Computed values

- Ca3Ga3SbSi2O14 (P321): DFT (r2SCAN) shear elastic modulus 40.1 GPa, Young's modulus 108 GPa, Poisson's ratio ν 0.34, density 4.28 g/cm³, incompressibility K 114 GPa, universal anisotropy index (5G_V/GR + KV/KR − 6) 0.37
- GaB2As2Sb (P3m1): r2SCAN+rVV10 average electron effective mass 0.17 m0
- Cs3TaO2S2 (Imm2): DFT-PBEsol lowest q = 0 optical phonon frequency ν_opt (minus sign if imaginary) 41.12 1/cm, mean clamped-ion dielectric constant 2.970, direction-averaged n(0) 1.723
- BaGa2Te4 (barium gallium telluride) (Cccm), mobile electrons: HSE06 + SOC maximum S²σ/τ at room temperature 2.1 ×10¹⁰ W/(m K² s), maximum S²σ/τ at 600 K 5.5 ×10¹⁰ W/(m K² s), maximum S²σ/τ at 900 K 10 ×10¹⁰ W/(m K² s)
- CaMnCuAs2 (calcium manganese copper arsenide) (I-4m2): DFT (r2SCAN) μ_0M_s 0.49 T, spin polarization at EF 100 %
- cesium hydroxide (Pnma), N dopant on an O site (N(O)): r2SCAN with HSE06 band edges number of singly occupied orbitals in the +1 charge state 2, number of singly occupied orbitals in the 0 charge state 1, number of singly occupied orbitals in the -1 charge state 0.00
- crystalline AuPt on amorphous ZrO2 with 2 O/nm² between them: r2SCAN with HSE06 band edges (remark: a learned potential made the glass; doubtful) Schottky barrier height for holes 2.179 eV
- tetragonal Ba4Sb2O(001) with a hexagonal C(0001) overlayer: r2SCAN+rVV10 smallest cross-interface atomic separation 3.12 Å, interfacial dipole 0.858 eV
- baddeleyite (zirconia), Cl dopant on an O site (Cl(O)), site 4e at 0.43 0.17 0.66, in the growth that favours it most: r2SCAN with HSE06 band edges defect formation energy at mid-gap 0.63 eV
- C6H8BrNO (P21/c): r2SCAN+rVV10 formation energy from the elements -0.27 eV per atom
- non-crystalline Al2O3-ZrO2-HfO2 (molar ratio 28.2:43.6:28.2): r2SCAN with HSE06's shift (remark: a learned potential made the glass) computed Tauc bandgap Eg 5.364 eV, index of refraction (n) for 633 nm light 1.983
- AgNb3O8 (silver niobium oxide) (Ibam), Co dopant on a Nb site (Co(Nb)), site 8j at 0.24 0.23 0: r2SCAN with HSE06 band edges (remark: further charges may be stable) number of singly occupied orbitals in the 0 charge state 4, number of singly occupied orbitals in the -1 charge state 5, number of singly occupied orbitals in the -2 charge state 4, number of singly occupied orbitals in the -3 charge state 3